BaMgAg2V2O8 (space group P-3)
functional: DFT-HSE06
unit cell volume: 191.6 Å³
number of formula units Z: 1
volume per atom: 13.69 Å³